Simulation summary

compound & space group & theory & remark & result \\
\hline
In4NAs2P & R3m & PET-OMAD-S (machine-learned potential) & - & volume of the conventional unit cell (hexagonal axes) 579.1 Å³; number of formula units Z 3 \\
ZrNi₄Zn & F4̄3m & PET-OMat-S (machine-learned potential) & - & volume of the conventional unit cell 309.9 Å³; number of atoms in the cell 24 \\
MoZr₂N₃ & P2₁/m & rMS-RPBEl & - & volume of the conventional unit cell (Z = 2) 137.4 Å³ \\
Ni₂CoSe₆ & Pbca & r2SCAN meta-GGA & - & volume of the conventional unit cell (36 atoms) 641.9 Å³ \\
4H-Ag & - & revTPSS & - & volume of the conventional unit cell (4 atoms) 66.71 Å³ \\
BeO₂ & Pa3̄ & DFT-LDA & - & volume of the conventional unit cell 75.26 Å³; number of formula units Z 4; volume per atom 6.271 Å³ \\
CrCo₃ & R3̄m & PET-OMat-S (machine-learned potential) & - & volume of the conventional unit cell (hexagonal axes) 130.0 Å³; number of formula units Z 3 \\
LiCdTi₂Al₂Ga₂ & Fmm2 & HSE06 hybrid DFT & - & volume of the conventional unit cell (64 atoms) 1023 Å³; volume per atom 15.99 Å³ \\
Ru & Fm-3m & DFT (PBEsol) & doubtful & volume of the conventional unit cell 53.42 Å³; number of atoms in the cell 4 \\
AlNbIrTe5 & P21/m & r2SCAN+rVV10 & - & volume of the conventional unit cell 2210 Å³; number of atoms in the cell 80 \\
LiRaAgAs₂ & F222 & r2SCAN meta-GGA & - & volume of the conventional unit cell (20 atoms) 474.4 Å³ \\
ZnBe₃Se₄ & P4̄3m & r2SCAN meta-GGA & - & volume of the conventional unit cell 148.3 Å³; number of formula units Z 1 \\
Sc₂In₂BN₅ & R3m & PET-OMat-S (machine-learned potential) & - & volume of the conventional unit cell (hexagonal axes) 328.4 Å³; number of atoms in the cell 30 \\
Rb₂YAuCl₆ & Fm3̄m & DFT (PBE) & - & volume of the conventional unit cell (40 atoms) 1244 Å³ \\
V₅Mo & C2/m & HISS & doubtful: it relaxed to a cell whose proportions differ from the given one's by over 8% & volume of the conventional unit cell 160.2 Å³; number of atoms in the cell 12 \\
CsRbBr₂F₂ & Cmcm & DFT (PBEsol) & - & volume of the conventional unit cell 677.5 Å³; number of formula units Z 4; volume per atom 28.23 Å³ \\
CdSO₄ & I4̄ & DFT-LDA & - & volume of the conventional unit cell 197.5 Å³; number of atoms in the cell 12; volume per atom 16.46 Å³ \\
Rb₂HgCl₂F₂ & I4/mmm & r2SCAN meta-GGA & - & volume of the conventional unit cell 349.9 Å³; number of formula units Z 2 \\
CaSF & C2/m & HSE06 hybrid DFT & - & volume of the conventional unit cell (Z = 4) 228.0 Å³ \\
Ga₂Te₅ & Cmc2₁ & r2SCAN+D3(BJ) & - & volume of the conventional unit cell (28 atoms) 907.6 Å³ \\
Ru₂PtGa₄ & I4/mmm & HSE06 hybrid DFT & - & volume of the conventional unit cell 212.0 Å³; number of atoms in the cell 14 \\
NaCu15Ga16Te32 & P-4 & HSEsol & - & volume of the conventional unit cell 1730 Å³; number of formula units Z 1 \\
NaHoGe₂Te₄ & R3m & r2SCAN+rVV10 & - & volume of the conventional unit cell (hexagonal axes, Z = 3) 696.5 Å³; volume per atom 29.02 Å³ \\
ZrCrRh₂ & Pmmm & PET-OMat-S (machine-learned potential) & - & volume of the conventional unit cell 63.66 Å³; number of atoms in the cell 4 \\
Ti2GaO & R3m & HSE06 hybrid DFT & - & volume of the conventional unit cell (hexagonal axes) 151.4 Å³; number of formula units Z 3 \\
B2 NiGa & - & B3LYP & - & volume of the conventional unit cell (Z = 1) 25.08 Å³ \\
Mg6GaAl & Amm2 & HSE06 hybrid DFT & - & volume of the conventional unit cell 334.2 Å³; number of formula units Z 2 \\
TiNbVN₃ & C2/m & MACE-MPA-0 (machine-learned potential) & - & volume of the conventional unit cell 232.7 Å³; number of formula units Z 4 \\
LiMg₁₄Hf & Amm2 & SevenNet-0 (machine-learned potential) & - & volume of the conventional unit cell (Z = 2) 718.0 Å³ \\
Zr₃PtCu₂Al₃ & P6̄2m & DFT (PBEsol) & - & volume of the conventional unit cell 149.6 Å³; number of formula units Z 1 \\
BaSrCaWO₆ & Cm & r2SCAN meta-GGA & - & volume of the conventional unit cell 287.6 Å³; number of atoms in the cell 20 \\
PtCuGaAl & F4̄3m & mBEEF & - & volume of the conventional unit cell (Z = 4) 216.7 Å³ \\